DFT results

Formula  Symmetry  Theory  Remark  ΔH_mix relative to In4GaN5 (I4/m) and In4GaAs5 (I4/m) [meV per atom]
In4GaAs3N2  C2/m  SCAN+rVV10  doubtful: it includes the strain energy of another functional's geometry  199.5